r²SCAN predicts that MgGaRhO4 in Imma has a shear elastic modulus of 83.3 GPa, an elastic modulus of 220 GPa, a Poisson's ratio σ of 0.32, a D$_{calc}$ of 5.93 g/cm^3, a bulk modulus of 200 GPa and a universal elastic anisotropy index of 0.09.

r2SCAN shifted to the HSE06 gap gives Ce$_{2}$YTiN$_{5}$ in #36 a computed onset energy in excess of the band gap E$_{g}$ of 0.13 eV, a photon energy hν at the 10 per micron onset of direct absorption of 2.55 eV, an absorption coefficient at 589 nm from direct transitions of 0.00 per μm and a photovoltaic efficiency limit of a 0.5 μm film from direct optical transitions of 14.2 %.

Boltzmann equation in the hybrid HSE06 gives Ca$_{2}$Nb$_{2}$O$_{7}$ in #2 (temperature: 300) a HSE06-BTE ⟨κ$_{l}$⟩ at 300 K of 2.50 W m-1 K-1, a κ$_{L}$ along the lowest-κ direction at 300 K (HSE06, BTE) of 1.97 W m-1 K-1, a max-to-min anisotropy ratio of the phonon thermal conductivity at 300 K from HSE06 BTE calculations of 1.74, an average phonon linewidth-to-frequency ratio at 300 K from the Boltzmann transport equation with HSE06 of 3.59 % and a relative coherence contribution to the lattice thermal conductivity at 300 K (BTE, HSE06) of 23.18 %.

r²SCAN predicts that ScAsO$_{3}$ in #62 has a D$_{calc}$ of 4.68 g/cm^3, a signed distance to the hull of all other phases (positive above) of 80 meV atom⁻¹ and an atomisation energy per atom of 5.57 eV atom⁻¹.

r²SCAN predicts that CaLuO(BO$_{3}$) in #62 has a hole mass parallel to the c-axis of 3.6 m0, a m$_{h}$* (∥ b) of 3.8 m0 and a hole mass along the a-axis of 4.4 m0.

r²SCAN predicts that Dy$_{2}$CF$_{2}$ in #164 has a first-neighbor distance r(Dy–F) of 2.37 Å and a first-neighbor distance r(Dy–C) of 2.51 Å.

r²SCAN predicts that ZrSn$_{2}$N$_{4}$ in #160 has a volume of 13.4 A^3/atom.

r²SCAN predicts that Sr2LaCu2GaO7 in Ima2 has a DOS effective mass m$_{d}$* of the conduction band of 1.9 m0, an electron effective density of states (Nc) at 300 K of 6.4e+19 cm⁻³, an energy offset of the next same-spin conduction band of 0.01 eV, an effective hole mass of 0.63 m0, a m*$_{DOS}$,h of 2.2 m0 and a VB effective density of states at 300 K of 8.2e+19 cm⁻³.